Calculated properties

| compound | space group | system | theory | result |
|---|---|---|---|---|
| WMoSi | F-43m | on the lattice of WRuSi | r2SCAN | lowest zone-center optical phonon frequency (negative if imaginary) 220.2 cm^-1 |
| HfIr3 | Pm-3m | +2.4% biaxial strain in the (001) plane, other dimensions held | r2SCAN | lowest zone-center optical phonon frequency (negative if imaginary) 115.2 cm^-1 |
| cubic rhenium trioxide | - | uniaxial strain ∥ [110]: -2.25%, transverse dimensions constant | PET-OMAD-S (machine-learned potential) | lowest zone-center optical phonon frequency (negative if imaginary) 346.5 cm^-1 |
| IrRhCu6 | P-6m2 | - | MACE-MPA-0 (machine-learned potential) | lowest zone-center optical phonon frequency (negative if imaginary) 68.18 cm^-1 |
| MoAl2 | P6/mmm | - | PET-OMat-S (machine-learned potential) | lowest zone-center optical phonon frequency (negative if imaginary) -80.24 cm^-1 |
| ordered Hg0.5Zn0.5S | P3m1 | - | PBEsol | lowest zone-center optical phonon frequency (negative if imaginary) 37.04 cm^-1 |
| CoCuAl2 | Fm-3m | - | r2SCAN | lowest zone-center optical phonon frequency (negative if imaginary) 165.2 cm^-1; EPC constant λ 0.356; electron mean free path at 300 K 10.86 nm |
| W2Al3 | I4/mmm | - | PET-OMat-S (machine-learned potential) | lowest zone-center optical phonon frequency (negative if imaginary) 99.92 cm^-1 |
| Ti | P6/mmm | - | PBE | lowest zone-center optical phonon frequency (negative if imaginary) 136.8 cm^-1 |
| TiMoGe2 | P4mm | - | r2SCAN | lowest zone-center optical phonon frequency (negative if imaginary) 126.0 cm^-1; ρph(300 K) in the ab plane 13.09 μΩ·cm; phonon-induced electrical resistivity in the c direction at 300 K 58.80 μΩ·cm; EPC constant λ 0.405; electron mean free path at 300 K 7.111 nm |
| BeZnS2 | P-4m2 | -2.4% uniaxial strain along [100] | PBEsol | lowest zone-center optical phonon frequency (negative if imaginary) 139.7 cm^-1; mean phonon thermal conductivity κph at a temperature of 300 K 31.21 W/m-K; lattice thermal conductivity perpendicular to the c axis at 300 K 34.50 W/m-K; c-axis lattice thermal conductivity at 300 K 24.62 W/m-K; isotopically pure lattice thermal conductivity κ_pure at 300 K, averaged over x, y and z 34.82 W/m-K |
| IrCuAl | P3m1 | - | r2SCAN | lowest zone-center optical phonon frequency (negative if imaginary) 94.14 cm^-1; ρph(300 K) in the ab plane 16.45 μΩ·cm; phonon-induced electrical resistivity in the c direction at 300 K 18.14 μΩ·cm; EPC constant λ 0.464; electron mean free path at 300 K 6.908 nm |
| AgMgPdSn | F-43m | lattice fixed to that of LiMgPdSn | PBEsol | lowest zone-center optical phonon frequency (negative if imaginary) 101.6 cm^-1 |
| zinc-blende AlAs | F-43m | +1.5% biaxial strain in the (110) plane | r2SCAN+D3(BJ) | lowest zone-center optical phonon frequency (negative if imaginary) 351.9 cm^-1 |
| CrB-type calcium monosilicide | - | (001) plane strained biaxially by +1.6%, remaining dimensions unchanged | PBEsol | lowest zone-center optical phonon frequency (negative if imaginary) 141.0 cm^-1; EPC constant λ 0.274; electron mean free path at 300 K 8.128 nm |
| WMoGe2Si2 | P4/mmm | - | PBEsol | lowest zone-center optical phonon frequency (negative if imaginary) 135.8 cm^-1; ρph(300 K) in the ab plane 21.71 μΩ·cm; phonon-induced electrical resistivity in the c direction at 300 K 12.66 μΩ·cm; EPC constant λ 0.113; electron mean free path at 300 K 27.57 nm |
| TaVMoP3 | P-6 | - | PET-OMAD-S (machine-learned potential) | lowest zone-center optical phonon frequency (negative if imaginary) 169.5 cm^-1 |
| MgGeN2 | R-3m | - | PBEsol | lowest zone-center optical phonon frequency (negative if imaginary) 213.2 cm^-1; average electronic part of the relative permittivity 6.300; directionally averaged long-wavelength refractive index 2.510; birefringence Δn (ne − no) -0.199 |
| MgZnO2 | P-6m2 | +2% biaxial strain in the (0001) plane | PBEsol | lowest zone-center optical phonon frequency (negative if imaginary) 195.7 cm^-1; mean phonon thermal conductivity κph at a temperature of 300 K 26.05 W/m-K; lattice thermal conductivity perpendicular to the c axis at 300 K 21.37 W/m-K; c-axis lattice thermal conductivity at 300 K 35.41 W/m-K; isotopically pure lattice thermal conductivity κ_pure at 300 K, averaged over x, y and z 26.71 W/m-K |
| WSiC2 | P3m1 | - | MACE-MPA-0 (machine-learned potential) | lowest zone-center optical phonon frequency (negative if imaginary) 145.1 cm^-1 |
| P-Ti3AlC | - | - | PBEsol | lowest zone-center optical phonon frequency (negative if imaginary) 227.1 cm^-1 |
| ordered Ga0.75Al0.25N | P-43m | - | PET-MAD-S 1.6+D3(BJ) (machine-learned potential) | lowest zone-center optical phonon frequency (negative if imaginary) 198.1 cm^-1 |
| B20 cobalt monosilicide | - | - | MACE-MPA-0 (machine-learned potential) | lowest zone-center optical phonon frequency (negative if imaginary) 175.8 cm^-1 |
| TiMoN2 | Imm2 | - | PET-MAD-S 1.6 (machine-learned potential) | lowest zone-center optical phonon frequency (negative if imaginary) 238.8 cm^-1 |